Formula  Symmetry  Theory  Other spins edge below the valence band top [eV]  Other spins edge above the conduction band bottom [eV]
barium nickel palladium oxide BaNiPdO4  Imma  r2SCAN+U  0.56  0.05
Mg2MnTaO6  P1  r2SCAN+U  1.30  1.88
FeO24P6Sb2V3  P1  r2SCAN+U  0.18  0.36
rubidium lithium uranium chloride RbLiUCl6  P-31c  r2SCAN+U  1.53  0.92